DFT results

MACE-MPA-0+D3(BJ) (machine-learned potential) run on Zr3HfO8 (Amm2) finished: unit-cell volume = 274.2 Å³, number of atoms in the cell = 24, volume per atom = 11.42 Å³
LDA run on ordered Sc0.75Al0.25N (Pm-3m, #221) finished: unit cell volume = 82.51 Å³, number of atoms in the cell = 8
SevenNet-l3i5 (machine-learned potential) run on V4Cr (I4/m, #87) finished: cell volume V = 129.6 Å³, number of atoms in the cell = 10, volume per atom = 12.96 Å³
HSEsol run on chalcopyrite CuGaS2 (I-42d) finished: unit cell volume = 293.0 Å³, number of atoms in the cell = 16, volume per atom = 18.31 Å³